## HfNBr (space group Pmmn), at 600 K
r2SCAN+rVV10 results
frequency below which heat is carried (50%): 89 cm-1
frequency below which heat is carried (90%): 514 cm-1

## CdZn4Te4Se (space group Imm2), calculated at 300 K
r2SCAN+rVV10 results
frequency below which heat is carried (50%): 29 cm-1
frequency below which heat is carried (90%): 76 cm-1

## Cu2FeGeS4 (space group I-42m), at 600 K
r2SCAN results
frequency below which heat is carried (50%): 41 cm-1
frequency below which heat is carried (90%): 77 cm-1

## Zr2FeNiSb2 (space group R3m), calculated at 600 K
r2SCAN results
frequency below which heat is carried (50%): 94 cm-1
frequency below which heat is carried (90%): 162 cm-1

## Ba2SrSeO6 (space group Fm-3m), calculated at 300 K
r2SCAN results
frequency below which heat is carried (50%): 87 cm-1
frequency below which heat is carried (90%): 228 cm-1

## praseodymium orthoarsenate (PrAsO4) (space group I4_1/a), calculated at 300 K
r2SCAN results
frequency below which heat is carried (50%): 71 cm-1
frequency below which heat is carried (90%): 181 cm-1

## Cr2TiO4 (space group I4_1/amd), calculated at 600 K
r2SCAN+U results
frequency below which heat is carried (50%): 93 cm-1
frequency below which heat is carried (90%): 317 cm-1

## In2Se2S (space group C2/m), calculated at 600 K
r2SCAN+rVV10 results
frequency below which heat is carried (50%): 32 cm-1
frequency below which heat is carried (90%): 75 cm-1

## Cu3TaTeSe3 (space group R3m), calculated at 600 K
r2SCAN results
frequency below which heat is carried (50%): 30 cm-1
frequency below which heat is carried (90%): 56 cm-1

## MgGaCrS4 (space group Imma), calculated at 300 K
r2SCAN results
frequency below which heat is carried (50%): 48 cm-1
frequency below which heat is carried (90%): 154 cm-1

## Cu3TaSe2S2 (space group Cmm2), at 600 K
r2SCAN results
frequency below which heat is carried (50%): 36 cm-1
frequency below which heat is carried (90%): 66 cm-1

## CuGa5Te8 (space group P-42m), calculated at 300 K
r2SCAN+rVV10 results
frequency below which heat is carried (50%): 33 cm-1
frequency below which heat is carried (90%): 67 cm-1